Simulation summary

| Formula | Symmetry | Case | Functional | Remark | Result |
|---|---|---|---|---|---|
| inverse spinel Zn<sub>2</sub>SnO<sub>4</sub> | Imma | Al incorporated on the Zn sublattice, on the 4c site with fractional coordinates (0.25, 0.25, 0.25) | HSE06 hybrid DFT | further charges may be stable | trap level E<sub>t</sub> − E<sub>v</sub> (1+/0) 2.79 eV; trap depth E<sub>c</sub> − E<sub>t</sub> (1+/0) 0.03 eV |
| K<sub>3</sub>MnCrO<sub>8</sub> | R3m | Ba incorporated on the K sublattice, Wyckoff position 3a (0, 0, 0.19) | HSE06 hybrid DFT | further charges may be stable | trap level E<sub>t</sub> − E<sub>v</sub> (1+/0) 1.08 eV; trap depth E<sub>c</sub> − E<sub>t</sub> (1+/0) 0.97 eV |
| Rb<sub>4</sub>Mg<sub>3</sub>H<sub>10</sub> | Cmce | Cu incorporated on the Mg sublattice, Wyck. 8f, x/a = 0, y/b = 0.12, z/c = 0.84 | DD-RSH-CAM | further charges may be stable | trap level E<sub>t</sub> − E<sub>v</sub> (3+/2+) 1.13 eV; trap depth E<sub>c</sub> − E<sub>t</sub> (3+/2+) 4.94 eV; trap level E<sub>t</sub> − E<sub>v</sub> (2+/1+) 1.86 eV; trap depth E<sub>c</sub> − E<sub>t</sub> (2+/1+) 4.20 eV; trap level E<sub>t</sub> − E<sub>v</sub> (1+/0) 2.84 eV; trap depth E<sub>c</sub> − E<sub>t</sub> (1+/0) 3.22 eV |
| alpha-SrCN<sub>2</sub> | - | H interstitial | r²SCAN with HSE06 band edges | - | trap level E<sub>t</sub> − E<sub>v</sub> (1+/1-) 2.69 eV; trap depth E<sub>c</sub> − E<sub>t</sub> (1+/1-) 2.15 eV |
| Cd₄TeSeS₂ | I4̄2m, No. 121 | In_Cd center | HSE06 hybrid DFT | - | trap level E<sub>t</sub> − E<sub>v</sub> (1+/0) 1.57 eV; trap depth E<sub>c</sub> − E<sub>t</sub> (1+/0) 0.02 eV |
| KLiYF<sub>5</sub> | P2<sub>1</sub>/c | Zr incorporated on the Y sublattice | HSE06 hybrid DFT | - | trap level E<sub>t</sub> − E<sub>v</sub> (1+/0) 7.26 eV; trap depth E<sub>c</sub> − E<sub>t</sub> (1+/0) 2.30 eV; trap level E<sub>t</sub> − E<sub>v</sub> (0/1-) 9.53 eV; trap depth E<sub>c</sub> − E<sub>t</sub> (0/1-) 0.03 eV |
| alpha-AgI<sub>3</sub>O<sub>8</sub> | - | Ag interstitial | HSE06 hybrid DFT | - | trap level E<sub>t</sub> − E<sub>v</sub> (1+/1-) 2.10 eV; trap depth E<sub>c</sub> − E<sub>t</sub> (1+/1-) 1.63 eV |
| chalcopyrite GaAlP<sub>2</sub> | - | Co incorporated on the Ga sublattice | r²SCAN with HSE06 band edges | - | trap level E<sub>t</sub> − E<sub>v</sub> (1+/0) 0.18 eV; trap depth E<sub>c</sub> − E<sub>t</sub> (1+/0) 2.11 eV; trap level E<sub>t</sub> − E<sub>v</sub> (0/1-) 0.63 eV; trap depth E<sub>c</sub> − E<sub>t</sub> (0/1-) 1.65 eV |
| cubic Y2O3 | Ia-3 | Si on Y's site next to Si on Y's site | r2SCAN meta-GGA | the host may rearrange around Si_Y–Si_Y(+4) | trap level E<sub>t</sub> − E<sub>v</sub> (4+/3+) -0.28 eV |
| LiScO<sub>2</sub> | I4<sub>1</sub>/amd | N incorporated on the O sublattice | HSE06 hybrid DFT | - | trap level E<sub>t</sub> − E<sub>v</sub> (3+/2+) 0.55 eV; trap depth E<sub>c</sub> − E<sub>t</sub> (3+/2+) 5.21 eV; trap level E<sub>t</sub> − E<sub>v</sub> (2+/0) 1.46 eV; trap depth E<sub>c</sub> − E<sub>t</sub> (2+/0) 4.30 eV; trap level E<sub>t</sub> − E<sub>v</sub> (0/1-) 2.14 eV; trap depth E<sub>c</sub> − E<sub>t</sub> (0/1-) 3.61 eV |
| Zn<sub>2</sub>AlO<sub>2</sub>N | Cmc2<sub>1</sub> | vacant N site | DD-RSH-CAM | - | trap level E<sub>t</sub> − E<sub>v</sub> (3+/1+) 1.80 eV; trap depth E<sub>c</sub> − E<sub>t</sub> (3+/1+) 2.61 eV |
| zinc-blende AlSb | - | N incorporated on the Sb sublattice | HSE06 hybrid DFT | - | trap level E<sub>t</sub> − E<sub>v</sub> (0/1-) 1.37 eV; trap depth E<sub>c</sub> − E<sub>t</sub> (0/1-) 0.39 eV; trap level E<sub>t</sub> − E<sub>v</sub> (1-/2-) 1.70 eV; trap depth E<sub>c</sub> − E<sub>t</sub> (1-/2-) 0.06 eV |
| LiGaSi<sub>2</sub>O<sub>6</sub> clinopyroxene | C2/c | Al incorporated on the Si sublattice | r²SCAN with HSE06 band edges | The perfect crystal gains by a distortion that a defect or a carrier set off in another calculation, so it is probably unstable at 0 K, and these numbers are for the undistorted form | trap level E<sub>t</sub> − E<sub>v</sub> (0/1-) 1.55 eV; trap depth E<sub>c</sub> − E<sub>t</sub> (0/1-) 4.97 eV |
| monoclinic HfO<sub>2</sub> | P2<sub>1</sub>/c | Sr incorporated on the Hf sublattice | PBE0 | the host may rearrange around Sr_Hf(+1); the host may rearrange around Sr_Hf(0) | trap level E<sub>t</sub> − E<sub>v</sub> (1+/0) 0.97 eV |
| Zn<sub>2</sub>Si<sub>2</sub>SbAs<sub>3</sub> | C2 | O incorporated on the Sb sublattice | r²SCAN with HSE06 band edges | - | trap level E<sub>t</sub> − E<sub>v</sub> (1+/1-) 0.89 eV; trap depth E<sub>c</sub> − E<sub>t</sub> (1+/1-) 0.49 eV |
| Ca<sub>3</sub>Al<sub>2</sub>P<sub>4</sub> | C2/c | Mg incorporated on the Al sublattice | r²SCAN with HSE06 band edges | - | trap level E<sub>t</sub> − E<sub>v</sub> (0/1-) 0.02 eV; trap depth E<sub>c</sub> − E<sub>t</sub> (0/1-) 1.91 eV |